First-principles data

rubidium tetrachloroferrate(III) (Pnma) by r2SCAN+U+rVV10 -> electrons per atom (filled shells, Rb 4p) 6.0, band centre from the valence band top (filled shells, Rb 4p) -8.53 eV, electrons per atom (filled shells, Fe 3d) 5.8, band centre from the valence band top (filled shells, Fe 3d) -5.11 eV, electrons per atom (filled shells, Cl 3p) 5.6, band centre from the valence band top (filled shells, Cl 3p) -1.33 eV
alpha-Mg3Bi2 (P-3m1), electrons by r2SCAN + spin-orbit coupling (remark: The undoped crystal's own electrons and holes change the coefficient by 10 μV/K or more up to 10²⁰ per cm³ at 300 K, up to 10²⁰ at 600 K and up to 10²⁰ at 900 K, and the second set's often at heavier doping and lower temperature too. Those values hang on the overlap, and on giving electrons and holes the same relaxation time. r2SCAN can close a real gap. HSE06 gives these bands no gap) -> Seebeck coefficient at 900 K (doping 1e+18 per cm³) -91 μV/K, Seebeck coefficient at 900 K (doping 1e+19 per cm³) -93 μV/K, Seebeck coefficient at 900 K (doping 1e+20 per cm³) -109 μV/K, Seebeck coefficient at 900 K (doping 1e+21 per cm³) -83 μV/K
I4/mmm Ba2PbO4(110) on F-43m AlP(110) by r2SCAN+rVV10 with HSE06 band edges -> valence offset (film less substrate) -1.52 eV, conduction offset (film less substrate) -1.38 eV
wurtz-kesterite Li<sub>2</sub>Se<sub>4</sub>SnZn by r²SCAN -> theoretical band gap 2.07 eV; vs lab value: band gap = 2.0 eV (monoclinic)
Ag<sub>2</sub>RuTiV<sub>4</sub> (P4/nmm) by GGA-PBEsol -> shear modulus 54 GPa, Young's modulus 146 GPa
amorphous Ta0.9Sn0.1O2.45 on 4H-SiC by r2SCAN with hybrid band edges (remark: a learned potential made the glass; this method failed a lab check: barrier for electrons) -> electron barrier 0.52 eV
Ag<sub>2</sub>F<sub>6</sub>NiSr(0 0 1) surface (P2<sub>1</sub>/c), terminated by F over 2 Ag, from the bulk band edges by r2SCAN+U -> surface ionization energy 6.51 eV
Ca<sub>2</sub>GaGe<sub>4</sub>Ir<sub>3</sub> (P-4m2) by r²SCAN -> nearest neighbours (Ir–Ge) 2.45 Å, nearest neighbours (Ga–Ge) 2.57 Å, nearest neighbours (Ca–Ge) 3.17 Å
LaAgO2 (P63/mmc) by r²SCAN -> shear modulus 23.0 GPa, Young's modulus 64.1 GPa, Poisson ratio 0.39, density 5.95 g/cm³, hydrostatic bulk modulus 98.3 GPa, universal anisotropy index 5.2
As<sub>2</sub>MgZn<sub>2</sub> (P-3m1) by GGA-PBEsol -> lowest optical phonon at the zone centre (negative if imaginary) 71.95 cm⁻¹
rock-salt NiO(100) grown on tetragonal BaCu<sub>2</sub>O<sub>2</sub>(001) by r2SCAN+rVV10 -> work of separation 1.11 J/m², shortest distance across 2.09 Å, interface dipole 1.44 eV
sapphire (alumina), zinc incorporated on the aluminum sublattice adjacent to germanium incorporated on the aluminum sublattice by HSE -> metastable transition level above valence band (0/-1) 6.54 eV, metastable transition level below conduction band (0/-1) 1.57 eV, metastable transition level above valence band (-1/-2) 5.72 eV, metastable transition level below conduction band (-1/-2) 2.39 eV, metastable transition level above valence band (-2/-3) 8.08 eV, metastable transition level below conduction band (-2/-3) 0.03 eV
B4 zinc oxide, oxygen vacancy adjacent to indium incorporated on the zinc sublattice by PBE0 -> binding energy (positive if they attract) (In_Zn(+1) + v_O(+2) → In_Zn–v_O(+3)) -1.29 eV, binding energy (positive if they attract) (In_Zn(+1) + v_O(0) → In_Zn–v_O(+1)) 0.57 eV
Pd7PtAu4 (P-1) by r²SCAN -> states at the Fermi level per eV per atom of its element (Pd 4d) 1.31, states at the Fermi level per eV per atom of its element (Pt 5d) 2.02, states at the Fermi level per eV per atom of its element (Au 5d) 0.26
ordered Hg<sub>0.4</sub>Cd<sub>0.6</sub>O (R3m) by PET-MAD-S 1.6 (machine-learned potential) -> volume 16.8 Å³/atom
ordered NiSb<sub>0.5</sub>As<sub>1.5</sub> (Pm) by r²SCAN -> plasma frequency 4.15 eV, rms Fermi velocity 5.50 ×10⁵ m/s, resistivity times mean free path 16.7 ×10⁻¹⁶ Ω m², lowest plasma frequency 3.49 eV, highest plasma frequency 4.83 eV, resistivity times mean free path along best axis 13.6 ×10⁻¹⁶ Ω m²
Cs<sub>3</sub>La<sub>3</sub>S<sub>4</sub>Te<sub>2</sub> (P1) by LDA (remark: doubtful: it includes the strain energy of another functional's geometry) -> energy of mixing from CsLaTe2 and CsLaS2 in the R3m structure 30.09 meV/atom
Ag<sub>5</sub>As (Cm) by r²SCAN -> permittivity at 633 nm (ε1) -15, permittivity at 633 nm (ε2) 23
Ca<sub>2</sub>SSe<sub>2</sub>Sr (Immm) by GGA-PBEsol -> static permittivity 12.1
CsO<sub>2</sub>PS (P-1) by r2SCAN+rVV10 -> shear modulus 7.7 GPa, Young's modulus 20.4 GPa, Poisson ratio 0.32, density 3.35 g/cm³, hydrostatic bulk modulus 18.4 GPa, universal anisotropy index 0.80
MgS (R3m) by r²SCAN -> static permittivity 6.3; vs lab value: MgS (rock salt, Fm-3m): static permittivity = 11
AlAuSc (P-62c) by r²SCAN -> volume 18.4 Å³/atom
CsS<sub>2</sub>Tm (R-3m), phosphorus incorporated on the sulfur sublattice by r2SCAN+rVV10 with HSE06 band edges (remark: 4f levels left out) -> transition level above valence band (+3/+2) 0.44 eV, transition level below conduction band (+3/+2) 2.57 eV, transition level above valence band (+2/+1) 0.61 eV, transition level below conduction band (+2/+1) 2.39 eV, transition level above valence band (+1/0) 0.84 eV, transition level below conduction band (+1/0) 2.17 eV
Bi<sub>7</sub>Ca<sub>12</sub>Ge<sub>12</sub>O<sub>48</sub>Sb (R3), spin-restricted by r2SCANh -> volume 13.5 Å³/atom
cubic MgAu(111)/hexagonal MnTe(10-10) interface by r2SCAN+rVV10 with HSE06 band edges (remark: this method failed a lab check: a barrier's change between two metals on one substrate) -> electron barrier 0.64 eV, hole barrier 0.42 eV
As<sub>3</sub>BN<sub>4</sub> (P-43m) by SevenNet-0 (machine-learned potential) -> lowest optical phonon at the zone centre (negative if imaginary) 125.5 cm⁻¹
MoCo5 (Cmmm) by LDA -> net moment 0.70 μB/atom
Cd<sub>4</sub>MnRh<sub>2</sub> (P4/mmm) by BEEF-vdW -> energy of formation 0.01 eV/atom
Dy3Al5O12 (Ia-3d) by r²SCAN -> energy of formation -3.60 eV/atom
α-germanium, silicon-vacancy complex by HSE -> transition level above valence band (0/-1) 0.20 eV, transition level below conduction band (0/-1) 0.55 eV, transition level above valence band (-1/-2) 0.34 eV, transition level below conduction band (-1/-2) 0.40 eV, transition level above valence band (-2/-3) 0.55 eV, transition level below conduction band (-2/-3) 0.19 eV
cubic cadmium telluride, cadmium vacancy by HSE -> metastable transition level above valence band (0/-1) 0.65 eV, metastable transition level below conduction band (0/-1) 0.87 eV, metastable transition level above valence band (-1/-2) 0.44 eV, metastable transition level below conduction band (-1/-2) 1.07 eV
FrZnF3 (Pm-3m) by HSE -> theoretical least direct gap 5.70 eV, theoretical band gap with spin-orbit coupling 4.72 eV, theoretical least direct gap with spin-orbit coupling 4.84 eV